First-principles data

Q: What does r²SCAN give for CdMg4S5 (space group I-4m2, #119)?
A: The square of the largest thickness-shear coupling factor k is 4.9 %, the maximum effective transverse piezoelectric stress constant of a clamped thin film is 0.32 C/m2 and the maximum piezoelectric energy-harvesting figure of merit (FOM) is 1.7 GPa.

Task: estimate the r2SCAN+rVV10 and r2SCAN result for Mg4Te3Se (space group P-4m2, #115).
Answer: square of the largest thickness-shear coupling factor k 2.4 %, maximum effective transverse piezoelectric stress constant of a clamped thin film 0.19 C/m2 and maximum piezoelectric energy-harvesting figure of merit (FOM) 0.6 GPa

Task: estimate the r²SCAN result for WTiMgBa3O9 (space group P63mc, #186).
Answer: square of the largest thickness-shear coupling factor k 0.1 %, maximum effective transverse piezoelectric stress constant of a clamped thin film 0.12 C/m2 and maximum piezoelectric energy-harvesting figure of merit (FOM) 0.08 GPa

Task: estimate the r2SCAN+rVV10 and r2SCAN result for SnGe2Se3 (space group P3m1, #156).
Answer: square of the largest thickness-shear coupling factor k 39.1 %, maximum effective transverse piezoelectric stress constant of a clamped thin film 4.81 C/m2 and maximum piezoelectric energy-harvesting figure of merit (FOM) 16.7 GPa

Task: estimate the r2SCAN+U and HSE06 result for Mn3SiS2F6 (space group C2, #5).
Answer: square of the largest thickness-shear coupling factor k 8.7 %, maximum effective transverse piezoelectric stress constant of a clamped thin film 0.48 C/m2 and maximum piezoelectric energy-harvesting figure of merit (FOM) 2.7 GPa

Task: estimate the r²SCAN result for CuBO2 (space group I-42d, #122).
Answer: square of the largest thickness-shear coupling factor k 1.4 %, maximum effective transverse piezoelectric stress constant of a clamped thin film 0.61 C/m2 and maximum piezoelectric energy-harvesting figure of merit (FOM) 3.8 GPa

Q: What does r2SCAN+rVV10 and r2SCAN give for HgMgSeS (space group R3m, #160)?
A: The square of the largest thickness-shear coupling factor k is 5.9 %, the maximum effective transverse piezoelectric stress constant of a clamped thin film is 0.53 C/m2 and the maximum piezoelectric energy-harvesting figure of merit (FOM) is 2.4 GPa.

Q: What does r²SCAN give for Al5O9B (space group Cmc21, #36)?
A: The square of the largest thickness-shear coupling factor k is 0.3 %, the maximum effective transverse piezoelectric stress constant of a clamped thin film is 0.16 C/m2 and the maximum piezoelectric energy-harvesting figure of merit (FOM) is 0.4 GPa.

Task: estimate the r2SCAN+U and HSE06 result for tetragonal bismuth cobaltite.
Answer: square of the largest thickness-shear coupling factor k 58.8 %, maximum effective transverse piezoelectric stress constant of a clamped thin film 4.45 C/m2 and maximum piezoelectric energy-harvesting figure of merit (FOM) 36.7 GPa

Task: estimate the r2SCAN+U and HSE06 result for FeCuBaF7 (space group Cc, #9).
Answer: square of the largest thickness-shear coupling factor k 1.8 %, maximum effective transverse piezoelectric stress constant of a clamped thin film 0.26 C/m2 and maximum piezoelectric energy-harvesting figure of merit (FOM) 0.75 GPa

Task: estimate the r²SCAN result for Nb2Ba4TeO12 (space group R3m, #160).
Answer: square of the largest thickness-shear coupling factor k 16.1 %, maximum effective transverse piezoelectric stress constant of a clamped thin film 2.05 C/m2 and maximum piezoelectric energy-harvesting figure of merit (FOM) 12.1 GPa

Task: estimate the r2SCAN+rVV10 and r2SCAN result for SnP2Se3S3 (space group R3, #146).
Answer: square of the largest thickness-shear coupling factor k 0.5 %, maximum effective transverse piezoelectric stress constant of a clamped thin film 0.16 C/m2 and maximum piezoelectric energy-harvesting figure of merit (FOM) 0.23 GPa

Q: What does r²SCAN give for weberite-type TaHo3O7?
A: The square of the largest thickness-shear coupling factor k is 0.2 %, the maximum effective transverse piezoelectric stress constant of a clamped thin film is 0.29 C/m2 and the maximum piezoelectric energy-harvesting figure of merit (FOM) is 0.42 GPa.

Q: What does r²SCAN give for MgSiAsP (space group Cc)?
A: The square of the largest thickness-shear coupling factor k is 1.0 %, the maximum effective transverse piezoelectric stress constant of a clamped thin film is 0.25 C/m2 and the maximum piezoelectric energy-harvesting figure of merit (FOM) is 0.7 GPa.

Task: estimate the r²SCAN result for MoWBa2O8 (space group I-4, #82).
Answer: square of the largest thickness-shear coupling factor k 0.0 %, maximum effective transverse piezoelectric stress constant of a clamped thin film 0.02 C/m2 and maximum piezoelectric energy-harvesting figure of merit (FOM) 0 GPa

Task: estimate the r2SCAN+U and HSE06 result for In2AlCrO6 (space group R3).
Answer: square of the largest thickness-shear coupling factor k 4.9 %, maximum effective transverse piezoelectric stress constant of a clamped thin film 0.63 C/m2 and maximum piezoelectric energy-harvesting figure of merit (FOM) 3.5 GPa